First-principles data

crystal; symmetry; functional; energy of mixing from HgF2 and CdF2 in the Pnma structure [meV/atom]
CdHg3F8; Pm, no. 6; PBEsol+D3(BJ); 0.744